Formula  Symmetry  Method  Reflectivity (450 nm) [%]  Reflectivity (550 nm) [%]  Reflectivity (633 nm) [%]  Reflectivity (650 nm) [%]
Au2Zn  P63/mmc, No. 194  DFT-r2SCAN  55  74  82  81
K2Zn3ScF12  R-3m, No. 166  DFT-r2SCAN  2  3  2  2
LaSc3Ag2  P4/mmm  DFT-r2SCAN  55  56  57  58
Ni8Ge2P  Immm, No. 71  DFT-r2SCAN  46  56  60  61
MgNiAu6  P4/mmm, No. 123  DFT-r2SCAN  54  63  72  73
Sr2Cu2In3  C2/m, No. 12  DFT-r2SCAN  53  60  67  68
ScZrCS  P-6m2, No. 187  DFT-r2SCAN  45  42  38  37
Rh9Ir2Pt  P4/mmm  DFT-r2SCAN  77  81  82  82
SrPt2Al  Pnma, No. 62  DFT-r2SCAN  57  56  56  56
HfZr5Al3  P63/mcm, No. 193  DFT-r2SCAN  52  52  49  49
Sc2Pd3Ga  P-3m1  DFT-r2SCAN  30  35  58  61
Sc4MgAg5  P4/mmm, No. 123  DFT-r2SCAN  44  43  48  51
Ba2PdCuP2  P-6m2, No. 187  DFT-r2SCAN  32  36  32  32
LaMg6Ni6  Immm, No. 71  DFT-r2SCAN  50  57  66  66
La2Ir4Sb3As  P-4m2  DFT-r2SCAN  42  43  47  47
Ta5Mo2  C2/m, No. 12  DFT-r2SCAN  51  52  54  54
Y3ScC2Te2  P3m1  DFT-r2SCAN  27  40  38  37
TaNb12Rh3  Pmmm, No. 47  DFT-r2SCAN  65  67  67  67
CuAu6  R-3m  DFT-r2SCAN  52  69  82  84
Co7Ni  Fm-3m  DFT-r2SCAN  57  62  64  64
MoNi12Ge3  P4/mmm, No. 123  DFT-r2SCAN  60  65  68  68
Cu6AgGa6  Immm, No. 71  DFT-r2SCAN  71  72  73  74
Li2PdBr5  Cmcm  r2SCAN+rVV10  25  25  37  38
ScAgGe2  P4/mmm  DFT-r2SCAN  62  62  63  63
Ti2IrPd  P4/mmm, No. 123  DFT-r2SCAN  52  49  55  57
Rh2ZrAl  Fm-3m, No. 225  DFT-r2SCAN  43  32  46  47
Yb  Im-3m  DFT-r2SCAN  65  62  60  59
La3Pt2AuIn3  P-62m, No. 189  DFT-r2SCAN  48  53  58  60
Ag2Te2S  C2/m, No. 12  r2SCAN+rVV10  25  22  27  29
Cr2MnFe  Pmmm, No. 47  DFT-r2SCAN  56  53  52  52
Pd6Au2Ga  P42/mnm, No. 136  DFT-r2SCAN  53  60  62  62
Sc2BiP  R-3m, No. 166  DFT-r2SCAN  49  43  40  40